Calculated properties

Task: estimate the HSE06+BSE result for LiMgRhH6 in F-43m.
Answer: first bright exciton energy EX 4.096 eV and n_BSE(589 nm) 2.382

Q: What does r2SCAN+rVV10 give for SrNi2Si in Pmmn?
A: The net spin moment is 0.0 μB per atom.

Task: estimate the r2SCAN+rVV10 result for a-In19Ge49Te32 (remark: a learned potential made the glass; this method failed its lab check; its conductivities tend to be low).
Answer: AF thermal conductivity at 100 K 0.175 W/m-K, AF thermal conductivity at 150 K 0.187 W/m-K, AF thermal conductivity at 200 K 0.191 W/m-K, AF thermal conductivity at 250 K 0.193 W/m-K, AF thermal conductivity at 400 K 0.196 W/m-K and AF thermal conductivity at 500 K 0.197 W/m-K

Q: What does r2SCAN give for Ag2ZrSe3 in C2/m?
A: The r2SCAN high-frequency relative permittivity is 9.13.

Q: What does r2SCAN give for BaAsF5 in P-1 (at 300 K)?
A: The phonon frequency below which 50% of the heat is carried is 42 1/cm and the phonon frequency below which 90% of the heat is carried is 238 1/cm.

Task: estimate the r2SCAN result for KNa2Ag3P2 in R-3m.
Answer: E_hull 0.0 meV/atom, cohesion energy 2.67 eV per atom and theoretical density 4.22 g/cc

Q: What does r2SCAN give for TaSi2 in Cmcm?
A: The wavenumber of the lowest-lying optical phonon at the Brillouin zone centre (negative if imaginary) is 75.22 1/cm.

Q: What does r2SCAN+rVV10 shifted to the HSE06 gap give for MnSb4S7 in C2/m?
A: The refractive index n (λ → ∞) is 3.69, the electronic contribution to the dielectric constant is 13.6, the real part of the complex refractive index at 589 nm is 4.14, the double refraction at long wavelengths is 0.841, the birefringence Δn at 589 nm is 0.474 and the direct absorption edge (α = 1 μm⁻¹) is 1.27 eV.

Task: estimate the PET-OMat-S (machine-learned potential) result for TiAg in Pmma (-2.4% biaxial strain in the (010) plane).
Answer: wavenumber of the lowest-lying optical phonon at the Brillouin zone centre (negative if imaginary) 96.77 1/cm

Q: What does r2SCAN give for MnNi2Ir in P4/mmm?
A: The Drude plasma frequency is 5.37 eV, the RMS Fermi velocity is 3.88 ×10⁵ m/s, the ρ0λ product is 7.48 ×10⁻¹⁶ Ω m², the lowest plasma frequency ωp is 5.17 eV, the highest plasma frequency ωp in any direction is 5.75 eV and the ρλ product along the best axis is 6.59 ×10⁻¹⁶ Ω m².

Q: What does r2SCAN give for Ta5Mo4Mn in P4/mmm?
A: The principal EFG component Vzz at the Mn site is -3.39 ×10²¹ V/m², the EFG asymmetry (Mn) is 0.00, the abs(CQ) for Mn is 27.0 MHz and the maximum manganese nuclear quadrupole resonance (NQR) frequency is 8.11 MHz.

Task: estimate the r2SCAN+rVV10 result for I4/mmm In(001) on I4/mmm TiH2(112).
Answer: interface separation energy 1.44 J m-2, d_min (film–substrate) 2.33 Å and contact potential difference 0.72 eV

Q: What does HSE06 give for AgZrF6 in I4/m?
A: The E_f is -2.9 eV per atom.

Task: estimate the r2SCAN+rVV10 result for Lu6CoBr10 in P-1.
Answer: net spin moment 0.1 μB per atom

Q: What does r2SCAN give for PuP5 in P2_1/m?
A: The DOS effective mass md* of the conduction band is 1.9 mₑ, the conduction-band effective DOS at 300 K is 6.8e+19 per cm³, the spacing of the two lowest conduction bands in the spin channel of the CBM is 0.16 eV, the hole effective mass is 1.6 mₑ, the m*_DOS,h is 1.8 mₑ and the hole effective density of states (Nv) at 300 K is 6.1e+19 per cm³.

Task: estimate the r2SCAN and HSE06 result for Cu2MnGeS4 in I-42m (remark: signs depend on the cell's orientation).
Answer: piezoelectric charge coefficient d14 -3.0 pC/N and piezoelectric charge coefficient d36 -3.3 pC/N